compound & symmetry & theory & unit cell volume (Z = 2) [Å³] \\
\hline
Bi2 Sn2 Te5 & Cm & SevenNet-l3i5 (machine-learned potential) & 652.8 \\